First-principles data

Task: estimate the HSE06 hybrid DFT result for C4H2ClN3O2 in Pna2_1.
Answer: calculated band gap 3.97 eV

Task: estimate the r²SCAN+rVV10 with HSE06 band edges result for Li on Cd's site in Cd2SnSiAs4 in I-4 (site 2c at 0 0.5 0.25, in the growth that favours it most).
Answer: defect formation energy ΔHD,q (q = 0, EF = EV) 0.76 eV and defect formation energy ΔHD,q (q = -1, EF = EV) 0.78 eV

Q: What does r2SCAN meta-GGA give for Mn2NiBe in P4/nmm (no spin)?
A: The G-modulus is 97.9 GPa and the Young's modulus of elasticity is 259 GPa.

Q: What does r²SCANh give for sellaite (MgF2)?
A: The calculated band gap is 9.22 eV.
Experiment gives MgF2 (P42/mnm) a band gap of 12.2 eV.

Q: What does r²SCAN with spin–orbit coupling give for ZnIn2SnAs4 in I-42m?
A: The SOC-induced split-off energy of the valence band is 0.32 eV, the spin-splitting energy ΔE (VB) is 0.00 meV, the valence-band spin-splitting coefficient α is 0.19 eV Å, the conduction-electron spin splitting is 0.00 meV and the CB spin-splitting coefficient α is 0.21 eV Å.

Task: estimate the HSE06 hybrid DFT result for the (110) face of Zn2Sn2AsP3 in C2 (outermost layer half a layer of Zn, subsurface As, from the bulk band edges).
Answer: surface ionization potential 5.06 eV

Task: estimate the r2SCAN meta-GGA result for HfCrP in Pnma.
Answer: stiffness coefficient c11 309 GPa, stiffness coefficient c12 117 GPa, stiffness coefficient c13 58.4 GPa, stiffness coefficient c22 285 GPa, stiffness coefficient c23 96.7 GPa and stiffness coefficient c33 292 GPa

Task: estimate the r2SCAN meta-GGA result for AlCrRhO6 in P4_2nm.
Answer: V/N 9.6 Å^3/atom

Q: What does r2SCAN meta-GGA give for ZrRh4Zn3 in P4/mmm?
A: The G-modulus is 79.2 GPa, the Young's modulus of elasticity is 209 GPa, the Poisson coefficient is 0.32, the theoretical density is 10.2 g cm⁻³, the modulus of hydrostatic compression is 192 GPa and the AU is 0.29.

Q: What does r²SCAN+U+rVV10 give for CsTlCo2Br6 in C2/c?
A: The convex hull distance ΔE_hull is 60 meV/atom, the theoretical density is 4.62 g cm⁻³ and the formation energy E_f calculated with spin–orbit coupling (SOC) is -0.955 eV atom⁻¹.

Task: estimate the DD-r²SCANH result for Al2Si5C5N2 in R3m.
Answer: calculated band gap 1.97 eV

Task: estimate the r²SCAN with HSE06 band edges result for O vacancy in N-Nb2O5 in C2/m (site 4i at 0.3 0 0.78, in the growth that favours it most) (remark: further charges may be stable; By its imaginary polar vibration the perfect crystal would distort at 0 K, and these numbers are for the undistorted form).
Answer: defect formation energy ΔHD,q (q = +2, EF = EV) -3.39 eV and defect formation energy ΔHD,q (q = +1, EF = EV) -1.10 eV

Task: estimate the r²SCAN+rVV10 result for Tl6SI4 in P4/mnc.
Answer: average Tl vibrational frequency ωav 44 cm⁻¹, average S vibrational frequency ωav 168 cm⁻¹ and average I vibrational frequency ωav 62 cm⁻¹

Task: estimate the r2SCAN meta-GGA result for W3Mn in Cmmm.
Answer: min. optical phonon freq. at Γ (imag. as negative) 86.62 cm⁻¹

Task: estimate the r²SCAN with spin–orbit coupling result for positive charge carriers (holes) in Ba3Ga2Sb4 in C2/m (remark: The undoped crystal's own electrons and holes change the coefficient by 10 μV/K or more up to 10²⁰ per cm³ at 300 K, up to 10²¹ at 600 K and up to 10²¹ at 900 K, and the second set's often at heavier doping and lower temperature too. Those values, of which some even have their sign reversed, hang on the overlap, and on giving electrons and holes the same relaxation time. r2SCAN can close a real gap. HSE06 gives these bands no gap).
Answer: max. power factor/τ (T = 300 K) 5.8 ×10¹⁰ W/(m K² s), max. power factor/τ (T = 600 K) 9.0 ×10¹⁰ W/(m K² s) and max. power factor/τ (T = 900 K) 6.3 ×10¹⁰ W/(m K² s)

Task: estimate the r2SCAN meta-GGA result for HfMoAl in Amm2.
Answer: Hf 5d contribution to N(EF) in states per eV per Hf atom 1.05, Mo 4d contribution to N(EF) in states per eV per Mo atom 0.73 and Al 3p contribution to N(EF) in states per eV per Al atom 0.28